DFT results

1. Mg2GeTe4 (I-42m): HSE unit cell volume 494.8 Å³, number of atoms in the cell 14
2. Lu2Zn2AsSbO2 (P4mm): r2SCAN+rVV10 unit cell volume 139.2 Å³, number of atoms in the cell 8
3. Ca2N (R-3m): MACE-MPA-0 (machine-learned potential) unit cell volume (hexagonal axes) 211.4 Å³, number of atoms in the cell 9, volume per atom 23.49 Å³
4. LaLuAl2O6 (R3): r²SCAN unit cell volume (hexagonal axes) 315.9 Å³, number of atoms in the cell 30